Computed values

Q: What does r2SCAN with independent particles and G0W0's gap give for cubic BAs in F-43m?
A: The variation of the optical absorption onset with polarisation is 0.00 eV, the ion-clamped dielectric constant within the independent-particle approximation (IPA) is 8.28, the photovoltaic efficiency limit for an absorber thickness of 500 nm is 0.0 % and the absorption coefficient at 589 nm is 0.00 per μm.

Q: What does r2SCAN with independent particles and HSE06's gap give for PdPS (palladium phosphide sulfide) in Pbcn (gap: HSE06, wavelength: 1550, thickness: 500)?
A: The variation of the optical absorption onset with polarisation is 0.09 eV, the absorption coefficient at 1550 nm is 0.00 per μm, the photovoltaic efficiency limit for an absorber thickness of 500 nm is 20.2 % and the ion-clamped dielectric constant within the independent-particle approximation (IPA) is 10.86.

Task: estimate the r2SCAN with independent particles and HSE06's gap result for Li2Nb4O11 in R3c (gap: HSE06, wavelength: 589, thickness: 500).
Answer: variation of the optical absorption onset with polarisation 0.01 eV, absorption coefficient at 589 nm 0.00 per μm, photovoltaic efficiency limit for an absorber thickness of 500 nm 0.0 %, ion-clamped dielectric constant within the independent-particle approximation (IPA) 4.83 and reciprocal dispersive power 22.1

Q: What does r2SCAN with independent particles and G0W0's gap give for monoclinic wolframite scandium orthoniobate (gap: G0W0, wavelength: 589, thickness: 500)?
A: The variation of the optical absorption onset with polarisation is 0.14 eV, the absorption coefficient at 589 nm is 0.00 per μm, the photovoltaic efficiency limit for an absorber thickness of 500 nm is 0.0 %, the ion-clamped dielectric constant within the independent-particle approximation (IPA) is 4.51 and the reciprocal dispersive power is 34.7.

Task: estimate the r2SCAN with independent particles and HSE06's gap result for Ag2CdSiTe4 in I-42m.
Answer: variation of the optical absorption onset with polarisation 0.25 eV, ion-clamped dielectric constant within the independent-particle approximation (IPA) 8.57, photovoltaic efficiency limit for an absorber thickness of 500 nm 29.7 % and absorption coefficient at 589 nm 9.57 per μm